DFT results

Task: estimate the r2SCAN result for hexagonal Mg3Zr4 (space group P6_3/m).
Answer: average QTAIM charge of Mg 1.14 e and average QTAIM charge of Zr -0.85 e